DFT results

| compound | symmetry | case | theory | κph [W/(m K)] | lattice thermal conductivity without isotope scattering [W/(m K)] | lattice thermal conductivity at a crystallite size of 100 nm [W/(m K)] | lattice thermal diffusivity [mm²/s] | volumetric heat capacity at constant volume [MJ/(m³ K)] | specific-heat-weighted anharmonic phonon linewidth in percent of frequency |
|---|---|---|---|---|---|---|---|---|---|
| Ba3Hf2ZrO9 | P-3m1 | at a temperature of 300 K | r2SCAN | 5.9 | 5.9 | 4.6 | 2.5 | 2.36 | 2.5 |
| NiAu2F8 | P21/c | at a temperature of 600 K | r2SCAN+U | 1.1 | 1.1 | 1.0 | 0.39 | 2.85 | 7.9 |